Y3Ga3Ge2 (Cmcm, orthorhombic) | r2SCAN | per-atom electron population of the occupied Y(4d) states 2.1 | E_F-referenced center of mass of the occupied Y 4d partial DOS -2.30 eV | per-atom electron population of the occupied Ga(4s) states 1.0 | E_F-referenced center of mass of the occupied Ga 4s partial DOS -7.24 eV | per-atom electron population of the occupied Ga(4p) states 2.2 | E_F-referenced center of mass of the occupied Ga 4p partial DOS -3.36 eV
MnCoRuSn (F-43m, cubic) | r2SCAN | per-atom electron population of the occupied Mn(3d) states 5.6 | E_F-referenced center of mass of the occupied Mn 3d partial DOS -2.88 eV | per-atom electron population of the occupied Co(3d) states 7.9 | E_F-referenced center of mass of the occupied Co 3d partial DOS -2.16 eV | per-atom electron population of the occupied Ru(4d) states 7.7 | E_F-referenced center of mass of the occupied Ru 4d partial DOS -2.48 eV
C16H12Br2N4O (Fdd2) | r2SCAN+rVV10 | per-atom electron population of the occupied N(2p) states 3.4 | centroid of the occupied N 2p PDOS (E_VBM = 0) -3.69 eV | per-atom electron population of the occupied Br(4p) states 5.0 | centroid of the occupied Br 4p PDOS (E_VBM = 0) -2.16 eV
skutterudite EuFe4Sb12 | r2SCAN | per-atom electron population of the occupied Eu(5d) states 1.8 | per-atom electron population of the occupied Eu(4f) states 6.9 | E_F-referenced center of mass of the occupied Eu 4f partial DOS -0.44 eV | per-atom electron population of the occupied Fe(3d) states 7.0 | E_F-referenced center of mass of the occupied Fe 3d partial DOS -1.75 eV | per-atom electron population of the occupied Sb(5s) states 1.7